compound; symmetry; method; σ_abs at the first F K-edge XAS peak (BSE) [Mb]
NO2F; Fmm2; the Bethe-Salpeter equation for an X-ray absorption spectrum (on r2SCAN's bands); 3.79